First-principles data

ZnGaON (Pmn2_1), non-spin-polarized by r2SCAN -> E_form -1.14 eV/atom
magnesium iron phosphide (MgFe6P4) (P-6m2) by r2SCAN -> E_form -0.38 eV/atom
molybdenum technetium carbide (MoTc6C) (R-3) by r2SCAN -> E_form 0.05 eV/atom
monoclinic Ag3VO4 by PBE -> E_form -1.12 eV/atom
NaH2F3 (Pnma) by r2SCAN -> E_form -2.16 eV/atom [measured: NaH2F3 (phase not stated): formation enthalpy -295.2 kcal/mol, or -2.134 eV/atom (single crystal, 298 K)]
BaZn4Ge2Si (P4/mmm) by SG4 (remark: doubtful: it includes the strain energy of another functional's geometry) -> E_form -0.24 eV/atom
cesium gold bromide (CsAuBr6) (P-1) by r2SCAN+rVV10 -> E_form -0.66 eV/atom
Cs4AuIBr2 (P2/m) by r2SCAN+rVV10 -> E_form -1.49 eV/atom
NbAsP (P2/c), 2/2 superlattice by LAK (remark: doubtful: it includes the strain energy of another functional's geometry) -> E_form -0.57 eV/atom
ordered Zn0.5Cd0.5As2 (P222_1), 2/2 superlattice by OFR2 -> E_form -0.10 eV/atom
Sc6SbSe5 (C2/m) by PBEsol -> E_form -1.56 eV/atom
intermetallic Ni3Ga2Al (P1) by r2SCAN -> E_form -0.48 eV/atom
Sr6Ca7 (R-3m) by r2SCAN -> E_form 0.00 eV/atom
CrMn7BeAl3B8 (Pmm2) by r2SCAN -> E_form -0.35 eV/atom
Ba2La2Si3Ge (Cm) by MS-B86bl (remark: doubtful: it includes the strain energy of another functional's geometry) -> E_form -0.62 eV/atom
W0.5Mo0.5O3 (P2_1/c), randomly mixed alloy by r2SCAN -> E_form -2.19 eV/atom
MgCoSiO4 (Pnma) by r2SCAN+U -> E_form -2.63 eV/atom
alpha-NbO2 by HSE06 -> E_form -2.65 eV/atom [measured: formation enthalpy -796.6 kJ/mol (298 K)]
copper neptunium oxide (Cu4NpO5) (I4/m) by PBEsol -> E_form -1.10 eV/atom
Ba5P2OSe (P4/mmm) by revTPSS (remark: doubtful: it includes the strain energy of another functional's geometry) -> E_form -1.61 eV/atom
LaYGaSi (Amm2) by r2SCAN -> E_form -0.79 eV/atom
sulvanite-type Cu3NbSe4 by AM05 -> E_form -0.50 eV/atom
barium rhodium silicide (BaRhSi3) (I4mm) by r2SCAN -> E_form -0.54 eV/atom
Sr2BeAs2 (Cmc21) by HSE06 -> E_form -1.01 eV/atom